Simulation summary

Ge1 P1 Pd2 Sr1 in I4mm, #107 by r2SCAN meta-GGA => bulk elastic modulus 99 GPa
Sn4 Sr3 in Cmcm, #63 by r2SCAN meta-GGA => average volume of strontium atoms by Bader partitioning 22.2 Å³, average volume of tin atoms by Bader partitioning 41.6 Å³
LaRhBi in P-62m by r2SCAN meta-GGA => Bi quadrupolar coupling magnitude 267 MHz, highest-frequency Bi NQR line 44.1 MHz
Ca4 Mn1 N4 in Pnma, #62 by r²SCAN shifted to the HSE06 gap => RI at 589 nm (along a) 2.87, refractive index along the b axis at 589 nm 2.48, refractive index nc at 589 nm 3.26
Cl2 F5 K3 Zn2 in I4/mmm, #139 by r2SCAN meta-GGA => number of electrons in occupied 3p states per K atom 6.0, normalized first moment of the occupied K 3p projected density of states about the VBM -10.60 eV, number of electrons in occupied 3d states per Zn atom 10, normalized first moment of the occupied Zn 3d projected density of states about the VBM -3.66 eV, number of electrons in occupied 3p states per Cl atom 5.7, normalized first moment of the occupied Cl 3p projected density of states about the VBM -0.85 eV
MgCl2/PdS2 vdW heterojunction by HSE06 with r²SCAN's spin-orbit shift => calculated band gap of PdS2 2.21 eV, calculated band gap of MgCl2 7.44 eV
CrSO4 in C2/c by GGA-PBEsol => calculated density 2.945 g/cc, mean nearest-neighbour distance 1.570 Å, unit cell dimension a 7.866 Å, unit-cell parameter b 5.539 Å, lattice parameter c 7.724 Å, ∠(a, c) of the conventional cell 97.08 deg
Au1 Ge4 K3 in Pmmn, #59 by r²SCAN with spin–orbit coupling => spin-splitting energy ΔE (VB) 0.00 meV, valence-band spin-splitting coefficient α 0.00 eV Å, spin-orbit-induced spin splitting in the conduction band 0.00 meV, conduction band spin splitting parameter αc 0.00 eV Å
Ag5 F6 Li1 in C2/m, #12 by HSE06 hybrid DFT => calculated band-gap energy 1.67 eV
La1 Ni1 Rh1 Sb2 in P4/nmm, #129 by r2SCAN meta-GGA => intraband plasma frequency 3.07 eV, RMS Fermi velocity 4.67 ×10⁵ m/s, product of resistivity and mean free path 26.8 ×10⁻¹⁶ Ω m², lowest free-carrier plasma energy 2.38 eV, largest principal plasma frequency 3.37 eV, resistivity scaling figure of merit ρλ for the best axis 21.7 ×10⁻¹⁶ Ω m²
Tl6AtBr5 in C2/m by r²SCAN+rVV10 => effective electron mass at 3° to the [10−1] direction 0.34 m_e, electron effective mass perpendicular to that direction 0.31 m_e
BeCdSi2As4 in I-4, -2.25% uniaxial strain along [001] by r2SCAN meta-GGA => cell volume per atom 21.2 A^3/atom
Fe7 N2 Pt1 in Fm-3m, #225 by r2SCAN meta-GGA => iron 3d density of states at the Fermi energy per eV per iron atom 0.42, platinum 5d density of states at the Fermi energy per eV per platinum atom 0.25, nitrogen 2p density of states at the Fermi energy per eV per nitrogen atom 0.095
F6 N1 Rb1 in R-3, #148 by r2SCAN meta-GGA => lattice vibrational free energy at 50 K 58 meV/atom, lattice vibrational free energy at 100 K 54 meV/atom, lattice vibrational free energy at 200 K 37 meV/atom, lattice vibrational free energy at 298 K 14 meV/atom, lattice vibrational free energy at 600 K -97 meV/atom, lattice vibrational free energy at 1000 K -300 meV/atom
Sr2CaI6 in C2/m by r²SCAN+rVV10 => exfoliation energy per unit area 9.4 meV/Å², per-atom exfoliation energy 59 meV/atom, single-layer ionisation potential 7.15 eV
Te4 Ti5 in I4/m, #87, chlorine replacing tellurium, 1 in 12 by BEEF-vdW => density of states within about 0.4 eV of the Fermi energy 0.879 states/eV per atom
Ba4YCuW2O12 in P4/mmm by r2SCAN meta-GGA => formation energy relative to the convex hull 39 meV/atom, E_coh 6.17 eV atom⁻¹, calculated density 7.25 g/cc, formation energy with SOC -2.855 eV atom⁻¹
Li4 N8 Np1 Ta3 in R-3m, #166 by r2SCAN meta-GGA => Np magnetic moment 1.67 μ_B, Ta magnetic moment 0.04 μ_B
In6 Mg2 Sr1 in Immm, #71 by r2SCAN meta-GGA (remark: metallic, and in good metals electrons carry most of the heat) => K/G 2.34, longitudinal wave speed cL 3.43 km/s, transverse sound velocity 1.79 km/s, Debye-averaged speed of sound 2.00 km/s, Debye temperature θD 197 K, minimal lattice thermal conductivity (k_min) 0.43 W/(m K)
Nb1 W1 in Fd-3m, #227 by optPBE-vdW (remark: without LO-TO splitting) => maximum zone-center phonon frequency (no LO-TO splitting) 244 cm-1
Al2 Hf1 Ni9 in P4/mmm, #123 by r2SCAN meta-GGA => hafnium 5d density of states at the Fermi energy per eV per hafnium atom 0.18, nickel 3d density of states at the Fermi energy per eV per nickel atom 0.68, aluminum 3p density of states at the Fermi energy per eV per aluminum atom 0.10
Mo1 W5 in P-3m1, #164, (01-12) surface by r²SCAN+rVV10 => surface energy per unit area 3.84 J m⁻²
Al3 Ga1 N4 in Pm, #6, at 600 K by r2SCAN meta-GGA => ω at 50% κph accumulation 112 cm-1, ω at 90% κph accumulation 338 cm-1
Ag1 Ba1 Si1 in Immm, #71 by r2SCAN meta-GGA => barium 5d density of states at the Fermi energy per eV per barium atom 0.62, silver 4d density of states at the Fermi energy per eV per silver atom 0.052, silicon 3p density of states at the Fermi energy per eV per silicon atom 0.72